crystal, symmetry, system, method, remark, result
Pr3Au3Sb4, I-43d, -, r²SCAN+rVV10, -, molar heat capacity at constant volume at 50 K 128 J/(mol K); molar heat capacity at constant volume at 100 K 205 J/(mol K); molar heat capacity at constant volume at 200 K 237 J/(mol K); molar heat capacity at constant volume at 298 K 244 J/(mol K); molar heat capacity at constant volume at 600 K 248 J/(mol K); molar heat capacity at constant volume at 1000 K 249 J/(mol K)
TiNiAl2, P4/mmm, -, DFT-r2SCAN, -, E_hull 14 meV atom⁻¹; atomisation energy per atom 4.71 eV/atom; N(EF) 0.44 per eV per atom; γ_bare 4.16 mJ/(mol K²); ρ_calc 4.82 g/cm3
Y3Au3Sb4, I-43d, -, DFT-r2SCAN, -, molar heat capacity at constant volume at 50 K 120 J/(mol K); molar heat capacity at constant volume at 100 K 200 J/(mol K); molar heat capacity at constant volume at 200 K 235 J/(mol K); molar heat capacity at constant volume at 298 K 243 J/(mol K); molar heat capacity at constant volume at 600 K 248 J/(mol K); molar heat capacity at constant volume at 1000 K 249 J/(mol K)
GaAlSe3, Cc, -, PET-OMAD-S (machine-learned potential), -, average linear CTE at 300 K 12.65 ppm/K; average Grüneisen parameter at 300 K 0.730; heat capacity at constant pressure (300 K) 116.35 J/(mol K); absolute entropy at 298.15 K 174.00 J/(mol K)
ScHfN2, R-3m, -, DFT-r2SCAN, -, E_hull 0.0 meV atom⁻¹; atomisation energy per atom 7.10 eV/atom; N(EF) 0.22 per eV per atom; γ_bare 2.08 mJ/(mol K²); ρ_calc 9.10 g/cm3; formation enthalpy with spin-orbit coupling -2.108 eV/atom
Sr2ZnPtO6, R-3, -, DFT-r2SCAN, -, E_hull 34 meV atom⁻¹; atomisation energy per atom 4.58 eV/atom; N(EF) 0.36 per eV per atom; γ_bare 8.4 mJ/(mol K²); ρ_calc 7.12 g/cm3; formation enthalpy with spin-orbit coupling -1.822 eV/atom
Au2Sc2SnS4, Cm, -, "PET-MAD, harmonic, on a structure that the potential relaxed and DFT didn't", -, "first phononic band gap edge ratio from a machine-learned interatomic potential (upper/lower, 1 when there is no gap) 1; zero-point energy from a machine-learned potential 31.6 meV atom⁻¹; harmonic lattice entropy at 298 K from ML force field phonons 317.7 J/(mol K)"
Mo3Cr3Ge2, Pmm2, -, DFT-r2SCAN, -, E_hull 75 meV atom⁻¹; atomisation energy per atom 4.41 eV/atom; N(EF) 0.58 per eV per atom; γ_bare 10.96 mJ/(mol K²); ρ_calc 8.69 g/cm3
CoW, Pm-3m, -, PBEsol+DMFT, not the ground state, electronic specific heat coefficient 15.126 mJ/(mol K²)
Sc2HfPt9, P4/mmm, -, DFT-r2SCAN, -, E_hull 0.0 meV atom⁻¹; atomisation energy per atom 6.60 eV/atom; N(EF) 0.55 per eV per atom; γ_bare 15.5 mJ/(mol K²); ρ_calc 17.67 g/cm3; formation enthalpy with spin-orbit coupling -1.110 eV/atom
ordered Ba1.5Ca0.5Pd, C2/m, -, r²SCAN+rVV10, -, E_hull 46 meV atom⁻¹; atomisation energy per atom 3.36 eV/atom; N(EF) 0.44 per eV per atom; γ_bare 3.09 mJ/(mol K²); ρ_calc 4.47 g/cm3
La2ZnGe3, Fmmm, -, DFT-r2SCAN, -, E_hull 20 meV atom⁻¹; atomisation energy per atom 4.27 eV/atom; N(EF) 0.38 per eV per atom; γ_bare 5.34 mJ/(mol K²); ρ_calc 6.71 g/cm3
NaYbS2, R-3m, -, DFT-r2SCAN, -, E_hull 0.0 meV atom⁻¹; atomisation energy per atom 4.16 eV/atom; N(EF) 0.47 per eV per atom; γ_bare 4.48 mJ/(mol K²); ρ_calc 4.91 g/cm3; formation enthalpy with spin-orbit coupling -1.929 eV/atom
FeCo2Al3(101) surface, P4/mmm, slab thickness = 5.4 Å, PBEsol+DMFT, -, electronic specific heat coefficient 90.84 mJ/(mol K²)
MoRh2Zn, P4/mmm, -, PBEsol+DMFT, -, electronic specific heat coefficient 6.364 mJ/(mol K²)
La3Rh7Ge2, R-3m, -, DFT-r2SCAN, -, E_hull 42 meV atom⁻¹; atomisation energy per atom 5.58 eV/atom; N(EF) 0.84 per eV per atom; γ_bare 23.8 mJ/(mol K²); ρ_calc 9.74 g/cm3